Computed values

Calculations on Na2BaTiSe4 (space group I-42m) with DFT-HSE06 yield a calculated band gap of 2.53 eV.

With r²SCAN+U, we obtain for trigonal SrUVO6 (space group P312, trigonal) a mean electron effective mass of 4.60 m_e.

Calculations on interstitial oxygen in tetragonal LiCuO (space group I4/mmm, tetragonal) (in the growth environment that most promotes this defect) with r²SCAN with HSE06 band edges yield a formation energy with Fermi level in mid gap of 1.09 eV.

Calculations on orthorhombic Ru2C (space group Pnnm, orthorhombic) with DFT (LDA) yield a volume of 11.0 Å³/atom.

Calculations on melt-quenched amorphous Hf11.7Ti11.7Zr10O66.7 with r²SCAN+rVV10 (remark: a learned potential made the glass; this method failed its lab check; its conductivities tend to be low) yield a Allen-Feldman thermal conductivity (100 K) of 0.421 W/(m K), a Allen-Feldman thermal conductivity (150 K) of 0.607 W/(m K), a Allen-Feldman thermal conductivity (200 K) of 0.747 W/(m K), a Allen-Feldman thermal conductivity (250 K) of 0.849 W/(m K), a Allen-Feldman thermal conductivity (400 K) of 1.02 W/(m K) and a Allen-Feldman thermal conductivity (500 K) of 1.07 W/(m K).

Calculations on rhombohedral RbNdTe2 (space group R-3m, rhombohedral) with r²SCAN + SOC yield a undoped Seebeck coefficient with scattering by density of states (900 K) of 355 μV/K.

Calculations on cubic Co2CuAl (space group Fm-3m, cubic) with DFT-PBEsol yield a volume of 11.0 Å³/atom.

With r²SCAN + SOC, we obtain for holes in Ca7NbSi2N9 (space group P21/m) a Seebeck coefficient at 600 K (doping 1e+18 per cm³) of 693 μV/K, a Seebeck coefficient at 600 K (doping 1e+19 per cm³) of 495 μV/K, a Seebeck coefficient at 600 K (doping 1e+20 per cm³) of 299 μV/K and a Seebeck coefficient at 600 K (doping 1e+21 per cm³) of 121 μV/K.

Calculations on monoclinic C10H21ClN2O (space group P2_1, monoclinic) with r²SCAN+rVV10 yield a field gradient Vzz (O) of -15.2 ×10²¹ V/m², a field gradient's asymmetry (O) of 0.22, a quadrupole coupling size (O) of 9.42 MHz, a highest NQR line (O) of 2.80 MHz, a field gradient Vzz (Cl) of 2.60 ×10²¹ V/m² and a field gradient's asymmetry (Cl) of 0.15.

Calculations on CuHg2BS4 (space group I-4) (at 300 K) with DFT-r2SCAN yield a median free path (heat carriers) of 22 nm, a median speed (heat carriers) of 1.7 km/s and a median lifetime (heat carriers) of 9.9 ps.

Calculations on trigonal Ac6MnGe2S14 (space group P3, trigonal) with r²SCAN+rVV10 yield an energy above hull of 0.0 meV/atom, a cohesive energy of 5.33 eV/atom, a density of 5.73 g/cm³ and a formation energy with spin-orbit coupling of -1.945 eV/atom.

With r²SCAN with HSE06's shift, we obtain for melt-quenched amorphous Ta22Ti7.7O70.3 (remark: a learned potential made the glass) a calculated Tauc gap of 4.408 eV and a refractive index at 633 nm of 2.167.

With DFT-r2SCAN, we obtain for a (110) slab of wurtzite-stannite Cu2CdSiSe4 a surface energy of 0.25 J/m2.

Calculations on monoclinic MgNi4Sn5 (space group C2/m, monoclinic) with DFT-r2SCAN yield an electrons per atom (filled shells, Ni 3d) of 9.0, a band centre from the Fermi level (filled shells, Ni 3d) of -2.22 eV, an electrons per atom (filled shells, Sn 5s) of 1.5, a band centre from the Fermi level (filled shells, Sn 5s) of -8.20 eV, an electrons per atom (filled shells, Sn 5p) of 2.9 and a band centre from the Fermi level (filled shells, Sn 5p) of -4.19 eV.

With r²SCAN+D3(BJ)-ATM+SOC, we obtain for monoclinic C12H6S6 (space group C2/c, monoclinic) (in the C12H6Se6 lattice) a calculated smallest direct gap of 1.280 eV.

With r²SCAN+rVV10, we obtain for EuCl2 (space group Pnma) a distance to the next valence band of its spin of 0.00 eV.

Calculations on tetragonal Ba2Cu2TeSF2 (space group P4mm, tetragonal) with r²SCAN + SOC yield a valence spin splitting of 0.00 meV, a valence spin splitting coefficient α of 0.07 eV Å and a conduction spin splitting of 0.00 meV.

With DFT-r2SCAN, we obtain for tetragonal K3PtH5 (space group P4/mbm, tetragonal) an electronic permittivity of 3.01, an ionic permittivity of 5.14, a refractive index of 1.73, a birefringence of 0.038, a reflectance below the gap of 0.072 and an electronic polarisability of 14.8 Å³ per formula unit.

With r²SCAN+SOC, we obtain for tetragonal In4SbSe3 (space group I4/mmm, tetragonal) a density of states within about 0.4 eV of the Fermi level of 0.323 states/eV per atom.

Calculations on orthorhombic CaMnOSe (space group Cmc2_1, orthorhombic) with DFT-r2SCAN yield an elastic constant (C11) of 111 GPa, an elastic constant (C12) of 53.9 GPa, an elastic constant (C13) of 32.8 GPa, an elastic constant (C22) of 93.9 GPa, an elastic constant (C23) of 40.3 GPa and an elastic constant (C33) of 128 GPa.

With DFT-r2SCAN, we obtain for triclinic Ag2InAsS4 (space group P1, triclinic) (remark: signs depend on the cell's orientation) a Pockels coefficient (r21) of 4.00 pm/V, a Pockels coefficient (r13) of 3.60 pm/V, a Pockels coefficient (r61) of 3.27 pm/V, a Pockels coefficient (r22) of 3.25 pm/V, a Pockels coefficient (r41) of -2.67 pm/V and a Pockels coefficient (r51) of 2.13 pm/V.

With OFR2, we obtain for tetragonal CrPt6Pb (space group P4/mmm, tetragonal) (remark: doubtful: it includes the strain energy of another functional's geometry) a formation energy of -0.16 eV/atom.

Calculations on hole-type charge carriers in monoclinic Sr2CaSnSe4 (space group P2/m, monoclinic) with r²SCAN + SOC yield a Seebeck coefficient at 900 K (doping 1e+18 per cm³) of 706 μV/K, a Seebeck coefficient at 900 K (doping 1e+19 per cm³) of 509 μV/K, a Seebeck coefficient at 900 K (doping 1e+20 per cm³) of 316 μV/K and a Seebeck coefficient at 900 K (doping 1e+21 per cm³) of 147 μV/K.

Calculations on amorphous Ta31Ge30Si24Nb15 oxide with r²SCAN+rVV10 (remark: a learned potential made the glass; the cells have voids) yield an electronic dielectric constant of 3.21 and a static dielectric constant of 9.88.

With DFT-r2SCAN, we obtain for amorphous Si77Mg14Sr9 oxide (remark: a learned potential made the glass) a static dielectric constant of 5.62.

Calculations on tetragonal LaRh2Zn2 (space group I4/mmm, tetragonal) with DFT-r2SCAN yield a colour CIELAB (L*) of 80, a colour CIELAB (a*) of -3, a colour CIELAB (b*) of 6 and a colour CIELAB (C*) of 6.

Calculations on tetragonal SrMnC (space group P4/nmm, tetragonal) with r²SCAN+rVV10 yield a quadrupole coupling size (Mn) of 43.6 MHz, a highest NQR line (Mn) of 13.1 MHz, a field gradient Vzz (C) of 0.69 ×10²¹ V/m² and a field gradient's asymmetry (C) of 0.00.

Calculations on La3ZnO (space group Imma) with r²SCAN+rVV10 yield a resistivity times mean free path along worst axis of 22.7 ×10⁻¹⁶ Ω m².

With DFT-r2SCAN, we obtain for orthorhombic Mn3FeRh2As3 (space group Amm2, orthorhombic) a resistivity times mean free path along worst axis of 34.7 ×10⁻¹⁶ Ω m² and a spin polarisation of current of 21 %.

Calculations on tetragonal PdIn2Sn2 (space group I4_1/amd, tetragonal) with DFT-r2SCAN yield an electrons per atom (filled shells, Sn 5s) of 1.5, a band centre from the Fermi level (filled shells, Sn 5s) of -6.92 eV, an electrons per atom (filled shells, Sn 5p) of 2.4 and a band centre from the Fermi level (filled shells, Sn 5p) of -3.42 eV.

Calculations on CsLa2CuSe4 (space group Cmcm) (at 300 K) with r²SCAN+rVV10 yield a frequency below which heat is carried (50%) of 35 cm-1 and a frequency below which heat is carried (90%) of 86 cm-1.

Calculations on monoclinic SrAl (space group C2/m, monoclinic) with v2-sregTM yield a density of states within about 0.4 eV of the Fermi level of 0.702 states/eV per atom.